Simulation summary

formula & space group & functional & volume of the conventional unit cell [Å³] & number of atoms in the cell & volume per atom [Å³] \\
\hline
gold aluminum selenide AuAlSe2 & P63/mmc & LDA & 174.9 & 8 & 21.86 \\